Computed values

compound	symmetry	functional	result
skutterudite CeRu4P12	-	PBE+D3	volume of the unit cell 512.4 Å³; number of atoms in the cell 34
CBrN	Pmmn, #59	PET-OMat-S+D3(BJ) (machine-learned potential)	unit cell volume (6 atoms) 133.1 Å³